AlTaO4 [Cmmm] | DFT-r2SCAN | magnetic moment 0.00 μB per formula unit
Pt6Co5Si [Cmmm] | DFT-HSE06 (remark: another spin order may be lower) | total spin moment 12.33 μB/formula unit
Ta6V3Ni3C2 [Imm2] | DFT-r2SCAN | total magnetic moment 0.00 μB/formula unit
In4Sn [R3m] | DFT-r2SCAN | magnetic moment 0.00 μB/formula unit
Mo11Cr5 [Pm] | DFT-r2SCAN | total magnetic moment per formula unit 0.25 μB
Zn4SeS3 [R3m] | DFT-r2SCAN | magnetic moment 0.00 μB per formula unit
β2-Na2UF6 | PBEsol+SOC (remark: other calculations of this phase find no net moment) | total magnetic moment per formula unit 1.59 μB
magnesium nitride [P-3m1] | DFT-HSE06 | magnetic moment per formula unit 0.00 μB